DFT results

Al1 Ga2 O6 V1 [C2/c] was studied in r²SCAN+U, where its Pugh's ratio B/G equals 2.28, its longitudinal sound velocity equals 7.85 km s⁻¹, its S-wave velocity VS equals 4.13 km s⁻¹, its average sound velocity equals 4.62 km s⁻¹, its Debye temperature (ΘD) equals 632 K and its κL,min equals 1.9 W/(m K).